Simulation summary

At the vdW-DF3-opt2 level, beta-silver iodide shows an elastic constant C33 of 42.4 GPa, an elastic constant C44 of 4.0 GPa and an elastic constant C66 of 4.5 GPa. Experiment gives it a C33 of 35.4 GPa (β, single crystal, 298 K, constant electric field), a C44 of 3.7 GPa (wurtzite, 298 K) and a C66 of 3.99 GPa (wurtzite, 298 K).